Computed values

Ga5Sn4 (I4/mmm) | r²SCAN | number of 4s electrons per gallium atom in filled states: 1.4 | occupied Ga 4s band center relative to the Fermi level: -5.06 eV | number of 4p electrons per gallium atom in filled states: 1.7 | occupied Ga 4p band center relative to the Fermi level: -4.25 eV | number of 5s electrons per tin atom in filled states: 1.6 | occupied Sn 5s band center relative to the Fermi level: -6.45 eV
C₂₄H₂₄N₂O₈ (P-1, no. 2) | r2SCAN+rVV10 | formation enthalpy: -0.3 eV/atom
SbNS (P2₁/c, no. 14) | r2SCAN with spin–orbit coupling | SOC-induced valence-band spin splitting: 0.00 meV | linear-in-k valence-band spin-splitting parameter: 0.00 eV Å | SOC-induced conduction-band spin splitting: 0.00 meV | conduction-band spin-splitting coefficient α: 0.00 eV Å
L12 Co₃Pd | PBEsol+DMFT | max. long-lived d moment (PM state): 1.402 Bohr magnetons | largest instantaneous d-shell magnetic moment: 1.811 Bohr magnetons | mass enhancement factor: 4.197
C₈H₄ClN₂OTl (P2₁/c, no. 14) | r2SCAN+rVV10 | V_zz at the Tl nucleus: -13.8 ×10²¹ V/m² | EFG asymmetry parameter η at the Tl site: 0.81 | V_zz at the O nucleus: 19.9 ×10²¹ V/m² | EFG asymmetry parameter η at the O site: 0.59 | absolute value of the nuclear quadrupole coupling constant of oxygen: 12.3 MHz | O NQR frequency ν_NQR (highest line): 3.48 MHz
RuSi(110)/Si(110) interface | r2SCAN+rVV10 | work of interfacial separation: 3.07 J/m2 | smallest cross-interface atomic separation: 2.25 Å | interface dipole potential: 0.34 eV
Nb(110)/Ca₂Ga₂O₅(110) interface | r2SCAN+rVV10 (remark: this method failed a lab check: work of separation) | work of interfacial separation: 1.65 J/m2
anti-ThCr2Si2-type La₂BiO₂ | PBEsol | rigidity modulus: 33 GPa | modulus of elasticity: 85 GPa
LiEu₃O₄ (Pnma, no. 62) | r²SCAN | bulk modulus B_0: 99 GPa
ZnCN2 (I-42d), Li on Zn's site | r2SCAN with HSE06 band edges (remark: further charges may be stable) | trap level E_t − E_v (0/-): 1.09 eV | trap depth E_c − E_t (0/-): 3.81 eV
Rb₂NaUSe₄ (P2/m, no. 10) | HSE06 | theoretical smallest direct band-gap energy E_g,dir: 1.79 eV
CuNi3Se4 (P-4m2) | r²SCAN | bulk modulus B_0: 78 GPa
CH4N3Rb (Pnma) | r2SCAN+rVV10 | formation enthalpy: -0.4 eV/atom
CaInMoF₆ (P-31c, no. 163) | r2SCAN+U | slope of ln(magnetic moment) vs. ln(volume): 0.00 | bulk modulus B: 21.9 GPa
Ti₆Co₇Ga₁₆ (I4/mmm, no. 139) | r²SCAN | average volume per atom: 14 Å³ per atom
Au8Ag3In2 (Cmmm) | r²SCAN (remark: doubtful) | density of electronic states g(E) within roughly 0.4 eV on either side of the Fermi level: 0.306 states/eV per atom
C₂₂H₁₈Ag₄N₄O₈ (P-1, no. 2) | r2SCAN+rVV10 | effective mass of electrons: 11.00 m0
Cu₃TaTe₃Se (R3m, no. 160), at a temperature of 300 K | r2SCAN+rVV10 | force from third-order IFCs as % of that from second-order IFCs at classical thermal displacements: 18 | 100 × τ_4ph⁻¹/τ_total⁻¹ for heat-carrying modes: 7 | percentage of κ_lat carried by phonon coherences: 1
C14H11NO (P21) | r2SCAN+rVV10 | E above hull: 241 meV per atom | atomisation energy per atom: 5.24 eV/atom | crystal density: 1.32 g/cm3
(001) KDy(C₂O₄)(SO₄)·H₂O surface (P2₁/c, no. 14), O-terminated, with 2 H (out of DyH₂), O, S, 2 O, O, Dy (out of DyH₂) and O beneath, from the bulk band edges | HSE06 (remark: 4f levels left out) | VBM depth below vacuum: 8.9 eV
Tl2BiInCl6 (R3) | r2SCAN+rVV10 | formation enthalpy: -1.2 eV/atom
Ca₅Sb₃Br (P6₃/mcm, no. 193) | r2SCAN+rVV10 | number of 5s electrons per antimony atom in filled states: 1.8 | antimony 5s band centre (filled states only, valence band top at zero): -9.47 eV | number of 5p electrons per antimony atom in filled states: 4.9 | antimony 5p band centre (filled states only, valence band top at zero): -2.55 eV | number of 4p electrons per bromine atom in filled states: 5.7 | bromine 4p band centre (filled states only, valence band top at zero): -6.19 eV
BaSrSn (P4/nmm, no. 129) | PBEsol | bulk modulus B_0: 24 GPa
CuNb₂O₆ (Pbcn, no. 60) | r2SCAN+U | net magnetization: 0.0 Bohr magnetons per atom